Formula & Symmetry & Method & Remark & Result \\
\hline
triclinic C$_{32}$H$_{22}$CuN$_8$O$_4$S$_4$ & No. 1 & r2SCAN+rVV10 & - & unit-cell volume 777.4 Å³; number of formula units Z 1 \\
cubic InNb$_3$ & No. 225 & r2SCAN meta-GGA & - & cell volume V 303.6 Å³; number of formula units Z 4 \\
cubic In$_3$ZrN$_4$ & No. 221 & PET-OMAD-S (machine-learned potential) & - & volume of the unit cell (Z = 1) 100.8 Å³; volume per atom 12.60 Å³ \\
B3As2Sb & Imm2 & PET-OMat-S (machine-learned potential) & - & volume of the conventional unit cell 184.4 Å³; number of formula units Z 2 \\
cubic CuCo$_{12}$Gd & No. 226 & PBE+U & - & volume of the unit cell 1406 Å³; number of formula units Z 8; volume per atom 12.55 Å³ \\
tetragonal Al$_4$PAs$_2$Sb & No. 82 & r2SCAN meta-GGA & - & unit-cell volume (16 atoms) 380.0 Å³ \\
hexagonal InLu$_2$ & No. 194 & r2SCAN meta-GGA & - & unit cell volume (6 atoms) 155.7 Å³ \\
trigonal MoHfC & No. 156 & GGA-PBE & - & unit cell volume (Z = 1) 42.67 Å³; volume per atom 14.22 Å³ \\
monoclinic WZr$_2$HfN$_4$ & No. 10 & HSE06 hybrid DFT & - & unit-cell volume (8 atoms) 90.08 Å³; volume per atom 11.26 Å³ \\
SrCa2GeI2 & C2 & r2SCAN+rVV10 & - & cell volume V 825.6 Å³; number of atoms in the cell 24 \\
rock-salt VC & No. 225 & optB88-vdW & - & unit cell volume (Z = 4) 72.41 Å³ \\
cubic Zn$_2$Mo$_3$N & No. 213 & HSE06 hybrid DFT & - & volume of the unit cell 307.7 Å³; number of formula units Z 4; volume per atom 12.82 Å³ \\
cubic ZnCo$_2$Mn & No. 225 & r2SCAN meta-GGA & doubtful & volume of the unit cell 189.1 Å³; number of atoms in the cell 16 \\
α-HgNa & - & GGA-PBEsol & - & unit-cell volume (Z = 8) 394.3 Å³ \\
tetragonal Cu$_4$MnSc$_5$ & No. 123 & r2SCAN+rVV10 & - & unit cell volume (Z = 1) 171.7 Å³ \\
triclinic Ga$_2$ZnMg$_3$P$_2$N$_8$ & No. 1 & GGA-PBEsol & - & unit cell volume 174.3 Å³; number of formula units Z 1 \\
CsCl-type UAs & - & r2SCAN meta-GGA & - & unit cell volume 44.22 Å³; number of formula units Z 1; volume per atom 22.11 Å³ \\
hexagonal Au$_3$Ge & No. 194 & GGA-PBEsol & - & unit cell volume (Z = 2) 138.4 Å³ \\
hexagonal Zn$_2$Lu$_2$O$_5$ & No. 194 & r2SCAN meta-GGA & - & unit cell volume 242.3 Å³; number of atoms in the cell 18 \\
rhombohedral PtIrNiFe$_2$ & No. 160 & r2SCAN meta-GGA & - & unit cell volume (hexagonal axes, Z = 3) 196.6 Å³; volume per atom 13.11 Å³ \\
D022 Al$_3$Ta & - & TM & - & cell volume V (8 atoms) 124.0 Å³; volume per atom 15.50 Å³ \\
H3B7O9 & C2 & GGA-PBE & - & conventional cell volume 1040 Å³; number of atoms in the cell 38 \\
monoclinic PtPdLa$_4$Si$_6$ & No. 5 & HSE06 hybrid DFT & - & unit cell volume 518.8 Å³; number of atoms in the cell 24 \\
delafossite CuAlO2 & R-3m & GGA-PBE & - & unit cell volume (hexagonal axes) 123.0 Å³; number of formula units Z 3 \\